Calculated properties

r2SCAN0 run on CeNi2Al3 (P6/mmm) finished: cell volume (Z = 1) = 98.34 Å³
r2SCAN+rVV10 run on BaNiS2 (Cmcm) finished: unit cell volume = 376.5 Å³, number of formula units Z = 4
revTPSS run on Hf4SnBN4 (I4/m) finished: cell volume V (20 atoms) = 246.5 Å³, volume per atom = 12.32 Å³
r2SCAN run on PdNb3S6 (P6_322) finished: unit cell volume = 363.4 Å³, number of atoms in the cell = 20
r2SCAN run on Mg3RuPd2In3 (P-62m) finished: volume of the conventional unit cell (9 atoms) = 166.7 Å³
r2SCAN+rVV10 run on SnMgSTe (R3m) finished: cell volume V (hexagonal axes) = 305.5 Å³, number of formula units Z = 3
r2SCAN run on PbCu7Sb8F48 (Fm-3m) finished: volume of the conventional unit cell = 4401 Å³, number of formula units Z = 4
PBEsol run on Co2Cu3NiAl6 (Pm) finished: unit cell volume = 145.4 Å³, number of formula units Z = 1
r2SCAN run on TiZn (P4/mmm) finished: unit cell volume (Z = 1) = 30.40 Å³
r2SCAN run on tetragonal iron chromite finished: volume of the conventional unit cell (28 atoms) = 291.8 Å³
PBEsol run on Nb2Co (I4/mcm) finished: unit-cell volume = 180.8 Å³, number of formula units Z = 4, volume per atom = 15.07 Å³
PBE run on HfTiZr2O8 (C222) finished: cell volume (24 atoms) = 330.0 Å³
r2SCAN run on ScTiN2 (P4/mmm) finished: unit cell volume = 41.32 Å³, number of formula units Z = 1
PBEsol run on Zn4Al3GaP4O4 (P1) finished: volume of the conventional unit cell = 246.5 Å³, number of formula units Z = 1, volume per atom = 15.41 Å³
r2SCAN+D3(BJ)+SOC run on Pt3Sn (P6_3/mmc) finished: conventional cell volume = 128.8 Å³, number of formula units Z = 2
r2SCAN+rVV10 run on millerite (nickel(II) sulfide) (R3m) finished: cell volume V (hexagonal axes, 18 atoms) = 242.1 Å³
PBE run on β-strontium disilicide (I4_1/amd) finished: cell volume = 275.4 Å³, number of formula units Z = 4, volume per atom = 22.95 Å³
r2SCAN run on Rb2Ag(CN)2 (P-1) finished: unit cell volume = 453.6 Å³, number of formula units Z = 2, volume per atom = 32.40 Å³
LDA run on BeCd4Zn3Te8 (Pm) finished: unit cell volume = 464.5 Å³, number of formula units Z = 1
r2SCAN+rVV10 run on Ti4MoCo3 (P4/mmm) finished: conventional cell volume (8 atoms) = 107.9 Å³
r2SCAN+rVV10 run on soda niter (sodium nitrate) finished: unit-cell volume (hexagonal axes) = 355.2 Å³, number of formula units Z = 6
PBEsol run on CsKNaP (P-3m1) finished: unit cell volume = 270.8 Å³, number of formula units Z = 2
MACE-MPA-0 (machine-learned potential) run on SiGeS4 (C2) finished: cell volume = 1169 Å³, number of atoms in the cell = 48
PET-MAD-S 1.6 (machine-learned potential) run on MgLaCuP2 (P3m1) finished: unit cell volume = 103.4 Å³, number of formula units Z = 1
r2SCAN run on In5Te (Cmmm) finished: volume of the unit cell = 341.5 Å³, number of atoms in the cell = 12, volume per atom = 28.46 Å³
revPBE run on LaOs4Sb12 (Im-3) finished: volume of the unit cell (34 atoms) = 848.6 Å³, volume per atom = 24.96 Å³
r2SCAN run on ZrTiNi2Ge2 (R3m) finished: conventional cell volume (hexagonal axes) = 284.1 Å³, number of formula units Z = 3
PBEsol run on Ca3Hg (Cmcm) finished: volume of the conventional unit cell = 541.1 Å³, number of formula units Z = 4
CHGNet 0.3.0 (machine-learned potential) run on ferric oxide (R-3c) finished: unit-cell volume (hexagonal axes, 30 atoms) = 320.1 Å³, volume per atom = 10.67 Å³
r2SCAN run on Nb4MoMn5 (P4/mmm) finished: cell volume = 145.1 Å³, number of atoms in the cell = 10, volume per atom = 14.51 Å³
vdW-DF3-opt1 run on WAgGa2 (P4/mmm) finished: unit cell volume = 62.17 Å³, number of formula units Z = 1
r2SCAN+rVV10 run on MnCoNiAl (F-43m) finished: cell volume V (16 atoms) = 186.8 Å³